Simulation summary

In4Te2SeS (space group R3m); r²SCAN+rVV10; volume of the unit cell (hexagonal axes) 757.8 Å³; number of formula units Z 3
hcp Al (space group P6_3/mmc); DFT-r2SCAN; unit-cell volume (2 atoms) 32.06 Å³; volume per atom 16.03 Å³
orthorhombic Sc3SiS2 (space group Immm); SevenNet-0 (machine-learned potential); volume of the conventional unit cell (12 atoms) 226.0 Å³; volume per atom 18.84 Å³
hexagonal V4AgCuC2 (space group P-6m2); SOGGA11; unit-cell volume (Z = 1) 101.3 Å³; volume per atom 12.66 Å³
cubic Nb3Mo (space group Fm-3m); SOGGA; volume of the conventional unit cell (Z = 4) 267.0 Å³
orthorhombic KCuZnTiSe3S (space group Ama2); DFT-r2SCAN; volume of the unit cell 826.9 Å³; number of formula units Z 4
tetragonal ZnLaSn (space group I4/mmm); r²SCAN+SOC; unit cell volume 317.5 Å³; number of formula units Z 4
monoclinic Cd6TeS5 (space group Cm); rVV10; conventional cell volume 651.8 Å³; number of formula units Z 2
rhombohedral B5N2PAs2 (space group R3m); DFT-r2SCAN; unit cell volume (hexagonal axes) 305.6 Å³; number of atoms in the cell 30
monoclinic Mg2NiO3 (space group C2/m); r²SCAN+U; cell volume 221.5 Å³; number of atoms in the cell 24
orthorhombic MgTa2O4 (space group Pnnm); DFT-r2SCAN; unit cell volume (Z = 2) 155.3 Å³
triclinic Cs3NiO2(CO3) (space group P-1); r²SCAN+U; cell volume V 455.0 Å³; number of atoms in the cell 20
TiW2Ni (space group P4/nmm); DFT-r2SCAN; cell volume V 466.6 Å³; number of atoms in the cell 32
triclinic Fe4AsPO11 (space group P1); DFT-r2SCAN (remark: not the ground state); conventional cell volume (Z = 1) 186.8 Å³; volume per atom 10.99 Å³
Hg2Al4SnSiAs8 (space group C2); r²SCAN+rVV10; unit cell volume 771.8 Å³; number of formula units Z 2
monoclinic Mo2Cr3C2 (space group C2/m); OFR2; volume of the conventional unit cell (14 atoms) 145.2 Å³